First-principles data

Ru2NiAl [Fm-3m] (-1% biaxial strain in the (001) plane) was studied in LDA, where its density of electronic states g(E) within roughly 0.2 eV on either side of the Fermi level equals 1.137 states/eV per atom and its average electron speed at the Fermi level equals 2.769 10⁵ m/s.

Cs2NiTe2 [Pnnm] was studied in HSE06, where its calculated smallest direct gap equals 2.17 eV.

Within r2SCAN, Mg4Pd15Cu [P4/mmm] is found to have a d_NN(Pd–Cu) of 2.71 Å, a d_NN(Pd–Pd) of 2.71 Å and a d_NN(Mg–Pd) of 2.77 Å.

Na2ZnH4 [Pnma] was studied in r2SCAN, where its energy above the convex hull equals 0.0 meV atom⁻¹, its cohesive energy (E_coh) equals 2.09 eV atom⁻¹ and its density equals 2.22 g/cc.

Within HSE06, Pd5AlGe [P4/mmm, no. 123] (on the lattice of Pd5SnGe) is found to have a density of electronic states g(E) within roughly 0.2 eV on either side of the Fermi level of 0.234 states/eV per atom.

O vacancy in Ba2Zr7O16 [R-3] (site 18f at 0.01 0.29 0.14) was studied in r2SCAN with HSE06 band edges (remark: further charges may be stable), where its unpaired electron number in the q = +2 state equals 0.00, its unpaired electron number in the q = +1 state equals 1 and its unpaired electron number in the q = 0 state equals 0.00.

Within r2SCAN, the 99Ru Mössbauer spectrum of NbMnRuIr [F-43m] is found to have a Ru Mössbauer shift δ (w.r.t. Ru metal) of -0.24 mm/s and a nuclear quadrupole coupling constant of ruthenium of 0.00 mm/s.

Within r2SCAN+rVV10, C6H6CdCl2N4 [P21/c] is found to have a mean atoms-in-molecules (AIM) basin volume for Cd of 15.9 Å3, a mean atoms-in-molecules (AIM) basin volume for C of 9.2 Å3, a mean atoms-in-molecules (AIM) basin volume for N of 13.8 Å3, a mean atoms-in-molecules (AIM) basin volume for H of 5.4 Å3 and a mean atoms-in-molecules (AIM) basin volume for Cl of 32.3 Å3.

Within r2SCAN, PbTi2O6 [C2/m, no. 12] (at 300 K) is found to have a lattice thermal conductivity of 5.7 W/m·K, a lattice thermal conductivity without isotope scattering of 5.7 W/m·K, a polycrystalline lattice thermal conductivity (100 nm grain size) of 4.1 W/m·K, a lattice heat diffusivity of 2.2 mm²/s, a constant-volume volumetric heat capacity ρc_v of 2.62 MJ/(m³ K) and a heat-capacity-weighted mean anharmonic linewidth relative to frequency (%) of 3.1.

Ti2Ir6B [Fm-3m, no. 225] was studied in PBEsol, where its density of electronic states g(E) within roughly 0.2 eV on either side of the Fermi level equals 0.353 states/eV per atom.

Within r2SCAN, YAgSe2 [P-42_1m, no. 113] is found to have a frequency of the most intense Raman mode of 160 cm^-1, an integrated intensity of the strongest Raman line as a percentage of the total of 21, a scattering efficiency per unit path length and solid angle of the strongest Raman peak of 480 ×10⁻⁹ per cm per sr, a Raman efficiency (total) of 2300 ×10⁻⁹ per cm per sr and a mean optical dielectric constant of 7.84.

The point defect Si_i in dmitryivanovite (CaAl2O4) was studied in r2SCAN, where its E_bind (single Si interstitial) equals -4.97 eV, its effective volume of one added silicon atom equals 31.5 Å3 and its change in total magnetic moment of the cell on adding one Si atom equals 0.00 μB.

ordered GaSe0.5S0.5 [R3m, no. 160] (+0.5% uniaxial strain along [1-100]) was studied in r2SCAN+D3(BJ), where its volume equals 23.1 Å³/atom.

Within r2SCAN, Zr5Mn4In [P4/mmm, no. 123] is found to have a formation energy of -0.10 eV atom⁻¹.

Within HSE06 + spin-orbit coupling, Al0.25Ga0.75N/In0.0625Ga0.9375N on Al0.75Ga0.25N(0001) (remark: this method failed a lab check: barrier for holes) is found to have a barrier height for holes going from the first layer to the second layer of -0.318 eV.

Within r2SCAN, LaPt2Zn4 [P42/mnm] is found to have a shear modulus of 27 GPa and an E of 76 GPa.